Computed values

Task: estimate the r2SCAN meta-GGA result for ThZrCN₄ (P3̄m1).
Answer: net moment 0.00 μB/formula unit

Q: What does r2SCAN+rVV10 give for KS₉ (C2/c)?
A: The net moment per formula unit is 0.00 μB.

Q: What does r2SCAN meta-GGA give for La4Ni13 (R-3m) (remark: the magnetic order is undecided)?
A: The magnetic moment per formula unit is 0.00 μB.

Task: estimate the r2SCAN meta-GGA result for Mn₃O₄ (manganese(II,III) oxide) (Pbam).
Answer: magnetic moment per formula unit 0.00 μB